DFT results

We ran r2SCAN+rVV10 on Pa$_3$Bi [I4/mmm] and found that its unit-cell volume is 199.5 Å³ and its number of formula units Z is 2. When Zr$_6$ScGa$_2$N$_3$ [C2/m] is calculated with MACE-MPA-0 (machine-learned potential), the conventional cell volume (24 atoms) is 402.4 Å³ and the volume per atom is 16.77 Å³. We ran GGA-PBEsol on K2B4O7 [P-1] and found that its cell volume V (52 atoms) is 622.4 Å³. We ran r²SCAN on RbICl2 [R-3m] and found that its cell volume V (hexagonal axes, 12 atoms) is 403.5 Å³ and its volume per atom is 33.62 Å³.